tetragonal Hf4AlPb (space group I422, #97) | DFT (LDA) | conventional cell volume: 244.8 Å³ | number of atoms in the cell: 12
monoclinic Na2ZnGe2S6 (space group Cc, #9) | DFT-PBEsol | unit cell volume (44 atoms): 1009 Å³
Mg3Ta2NbPt6 (space group Cmmm) | DFT-PBEsol | volume of the conventional unit cell: 375.7 Å³ | number of formula units Z: 2
cubic NpB12 (neptunium dodecaboride) (space group Fm-3m, #225) | DFT-PBEsol | cell volume (Z = 4): 407.4 Å³
Rb2Li2Zn2Te3S (space group C2) | MACE-MPA-0 (machine-learned potential) | unit cell volume: 587.5 Å³ | number of atoms in the cell: 20
ZrHf3N4 (space group Cmmm) | DFT-PBE | unit-cell volume (16 atoms): 188.5 Å³
PtIrGeSi (space group Pmn21) | CHGNet 0.3.0 (machine-learned potential) | unit-cell volume (8 atoms): 125.7 Å³
cubic Co5In3 (space group Im-3m, #229) | DFT-PBEsol | unit-cell volume (16 atoms): 218.6 Å³ | volume per atom: 13.66 Å³
Cs2LiVO4 (space group Cmc21) | DFT-PBE | volume of the conventional unit cell (32 atoms): 633.9 Å³
monoclinic Ga(CO3)F (space group P21/c, #14) | DFT (r2SCAN) | volume of the conventional unit cell (Z = 4): 287.5 Å³ | volume per atom: 11.98 Å³
triclinic KOsOCl4 (space group P-1, #2) | rev-vdW-DF2 (remark: doubtful: it relaxed to a cell whose proportions differ from the given one's by over 8%) | cell volume V: 154.4 Å³ | number of formula units Z: 1 | volume per atom: 22.06 Å³
orthorhombic TaPd3 (space group Pmmn, #59) | DFT-PBEsol | unit-cell volume: 119.6 Å³ | number of atoms in the cell: 8